First-principles data

## ScRu3B2 in P6/mmm, No. 191
DFT (r2SCAN) results
conventional cell volume (Z = 1): 75.30 Å³
volume per atom: 12.55 Å³

## Cd3SnPbSe5 in R3m, No. 160
DFT (r2SCAN) results
conventional cell volume (hexagonal axes, 30 atoms): 752.5 Å³

## Sn2HfGeN4 in Cm, No. 8
DFT (r2SCAN) results
unit cell volume (16 atoms): 246.1 Å³

## Au3In3N2Bi2 in P4mm, No. 99
PET-OMat-S (machine-learned potential) results
conventional cell volume (Z = 1): 221.7 Å³
volume per atom: 22.17 Å³

## LaSr3Pd in I4mm, No. 107
hybrid DFT (HSE06) results
cell volume V: 448.5 Å³
number of formula units Z: 2

## Ti3SnO8 in C2/m, No. 12
GFN1-xTB (tight binding) results
unit cell volume (Z = 2): 220.1 Å³
volume per atom: 9.170 Å³

## CaIn2Se4 in Fd-3m, No. 227
r²SCAN+rVV10 results
volume of the unit cell (Z = 8): 1578 Å³

## Tb2NiMnO6 in P2_1/c, No. 14
r²SCAN+U results
unit cell volume (20 atoms): 218.0 Å³

## Mn2FeCo in P4/mmm, No. 123
DFT-PBE results
cell volume V (8 atoms): 91.46 Å³
volume per atom: 11.43 Å³

## VRhTe in F-43m, No. 216
SevenNet-l3i5 (machine-learned potential) results
cell volume V: 236.5 Å³
number of formula units Z: 4

## ZnCo4Fe3O8 in R-3m, No. 166
DFT (r2SCAN) results
unit cell volume (hexagonal axes, Z = 3): 458.9 Å³

## Ge2BiSbTe5 in Cm, No. 8
DFT (LDA) results
cell volume V: 534.4 Å³
number of atoms in the cell: 18

## Zr2WSi6 in C222
SevenNet-0 (machine-learned potential) results
conventional cell volume (Z = 2): 276.6 Å³

## NiFe in C2/m, No. 12
PET-OMat-S (machine-learned potential) results
volume of the unit cell: 90.02 Å³
number of formula units Z: 4
volume per atom: 11.25 Å³

## SnSiO4 in Cmmm, No. 65
PW91 results
unit cell volume: 122.2 Å³
number of formula units Z: 2

## TiAs2O6H2 in P-3, No. 147
r²SCAN+D3(BJ) results
cell volume V (Z = 1): 130.2 Å³

## Mn2B in I4/mcm
PET-OMat-S (machine-learned potential) results
cell volume V: 105.4 Å³
number of atoms in the cell: 12

## Ti2Al in P-62m, No. 189
DFT (r2SCAN) results
volume of the conventional unit cell: 100.1 Å³
number of formula units Z: 2
volume per atom: 16.68 Å³

## ZrFe2In in P4/mmm, No. 123
DFT (r2SCAN) results
remark: doubtful: it relaxed to a cell whose proportions differ from the given one's by over 8%
unit cell volume (Z = 1): 68.00 Å³
volume per atom: 17.00 Å³

## Li4LuTaO6 in Imm2, No. 44
hybrid DFT (HSE06) results
conventional cell volume: 257.5 Å³
number of formula units Z: 2

## Co2SnGe2 in P-3m1, No. 164
MS-B86bl results
unit-cell volume: 75.43 Å³
number of formula units Z: 1
volume per atom: 15.09 Å³

## Rb2KTlTe4 in P-6m2, No. 187
r²SCAN+rVV10 results
volume of the conventional unit cell (8 atoms): 343.4 Å³

## Na3SbO(PO4)2 in P212121
DFT (r2SCAN) results
unit cell volume (Z = 4): 802.8 Å³

## Li3CoNi3Al7 in R3m, No. 160
DFT-PBEsol results
unit-cell volume (hexagonal axes, 42 atoms): 512.4 Å³